{"formula": "monoclinic Ta2Mo2O11", "sg": "C2/m, No. 12", "xc": "DFT-r2SCAN", "net magnetic moment [μB per formula unit]": 0.00}
{"formula": "monoclinic Tl2CeO3", "sg": "C2/m, No. 12", "xc": "DFT-r2SCAN", "net magnetic moment [μB per formula unit]": 0.00}
{"formula": "cubic Mn4AlZn3", "sg": "Im-3m, No. 229", "xc": "DFT-PBEsol", "net magnetic moment [μB per formula unit]": 10.18}
{"formula": "UPtAs", "sg": "P63mc", "xc": "DFT-r2SCAN", "net magnetic moment [μB per formula unit]": 2.97}